With DFT-PBE, we obtain for FeGe₃La [I4mm, tetragonal] a conventional cell volume of 190.9 Å³, a number of atoms in the cell of 10 and a volume per atom of 19.09 Å³. Calculations on AlB₂ [P6/mmm, hexagonal] with OFR2 yield a conventional cell volume of 25.64 Å³ and a number of atoms in the cell of 3. Calculations on GaTiO3 [Pbam] with r2SCAN+U yield a unit cell volume (40 atoms) of 430.0 Å³. With r2SCAN+rVV10, we obtain for Au₃Bi₄La₃ [I4̄3d, cubic] a unit cell volume (Z = 4) of 1103 Å³. Calculations on N₂ScZr [P4/mmm, tetragonal] with DFT-r2SCAN yield a unit cell volume (4 atoms) of 46.76 Å³. With MACE-MPA-0 (machine-learned potential), we obtain for Ba₂GeO₄ [I4/mmm, tetragonal] a unit cell volume (14 atoms) of 216.2 Å³. Calculations on CO₅Sb₂ [Imm2, orthorhombic] with SevenNet-0+D3(BJ) (machine-learned potential) yield a unit-cell volume (Z = 2) of 207.5 Å³ and a volume per atom of 12.97 Å³. Calculations on MoPd₄W [P4/mmm, tetragonal] with SG4 yield a unit cell volume (6 atoms) of 88.14 Å³ and a volume per atom of 14.69 Å³. Calculations on CaGeZn [Cmcm, orthorhombic] with DFT-r2SCAN yield a cell volume (12 atoms) of 259.4 Å³ and a volume per atom of 21.62 Å³. With DFT-PBEsol, we obtain for Ni₂PdPt [I4̄m2, tetragonal] a volume of the unit cell (Z = 2) of 101.9 Å³. With DFT-r2SCAN, we obtain for CuGe2As3 [Cc] a unit cell volume of 527.3 Å³ and a number of atoms in the cell of 24. With DFT-PBE, we obtain for orthorhombic NiSi [Pnma, orthorhombic] a cell volume (Z = 4) of 97.80 Å³. Calculations on antifluorite Na₂Se with HSEsol yield a unit-cell volume of 307.6 Å³, a number of atoms in the cell of 12 and a volume per atom of 25.63 Å³. Calculations on Zr2VAl3 [R-3m] with DFT-r2SCAN yield a cell volume (hexagonal axes, Z = 3) of 318.8 Å³. With optPBE-vdW, we obtain for AlAsB₃Sb₃ [Pmm2, orthorhombic] a conventional cell volume (8 atoms) of 160.6 Å³. Calculations on IrSbTe₄ [P6₃/mmc, hexagonal] with r2SCAN+rVV10 yield a volume of the conventional unit cell of 367.7 Å³ and a number of formula units Z of 2.